DFT results

Within PBEsol, IrNi (P4/mmm, No. 123) is found to have a lowest Γ-point phonon frequency excluding acoustic modes (imaginary reported as negative) of 198.9 cm-1, a directionally averaged linear coefficient of thermal expansion (CTE) at room temperature of 8.107 10⁻⁶/K, a linear thermal expansion coefficient perpendicular to the c axis at room temperature of 6.251 10⁻⁶/K, a CTE ∥ c at room temperature of 11.82 10⁻⁶/K, a Grüneisen parameter at room temperature of 2.284 and a heat capacity at room temperature under constant pressure of 49.34 J/(mol K).
In3Al2N5 (I-4m2) was studied in r2SCAN, where its lowest Γ-point phonon frequency excluding acoustic modes (imaginary reported as negative) equals 88.13 cm-1, its directionally averaged linear coefficient of thermal expansion (CTE) at room temperature equals 2.918 10⁻⁶/K, its Grüneisen parameter at room temperature equals 0.651, its heat capacity at room temperature under constant pressure equals 178.9 J/(mol K) and its S(298.15 K) equals 181.7 J/(mol K).